Simulation summary

LaPt2B (P6222), electrons; r2SCAN + SOC (remark: The undoped crystal's own electrons and holes change the coefficient by 10 μV/K or more up to 10²¹ per cm³ at 300 K, up to 10²¹ at 600 K and up to 10²¹ at 900 K, and the second set's often at heavier doping and lower temperature too. Those values hang on the overlap, and on giving electrons and holes the same relaxation time. r2SCAN can close a real gap. HSE06 gives these bands no gap); highest power factor over relaxation time (300 K): 0.013 ×10¹⁰ W/(m K² s); highest power factor over relaxation time (600 K): 0.19 ×10¹⁰ W/(m K² s); highest power factor over relaxation time (900 K): 0.54 ×10¹⁰ W/(m K² s)